PtPdCo4Ni2 [Pm, #6] was studied in EAM (force field), where its cell volume V (Z = 1) equals 96.80 Å³ and its volume per atom equals 12.10 Å³.
Within r²SCAN, Ru2TmGe2 [I4/mmm, #139] is found to have a cell volume V of 173.2 Å³, a number of atoms in the cell of 10 and a volume per atom of 17.32 Å³.